SrPtIn₄ [Cmcm, No. 63] by r2SCAN+rVV10 → conventional cell volume (24 atoms) 580.1 Å³
TmAu₃ [Pmmn, No. 59] by PBEsol → conventional cell volume (Z = 2) 148.8 Å³, volume per atom 18.60 Å³